Simulation summary

Calculations on PrCo2Ga7 [I4/mmm, tetragonal] with r2SCAN yield a volume of the unit cell (20 atoms) of 342.8 Å³.

Calculations on Mg2Hf2Ti [I4/mmm, tetragonal] with HSE06 yield a unit-cell volume of 215.1 Å³ and a number of atoms in the cell of 10.

With PBEsol, we obtain for Ca2ZnO3 [P-3m1, trigonal] a cell volume V (Z = 1) of 72.53 Å³ and a volume per atom of 12.09 Å³.

Calculations on Ag5SbO4Te [P4/nmm, tetragonal] with r2SCAN yield a conventional cell volume (22 atoms) of 396.2 Å³.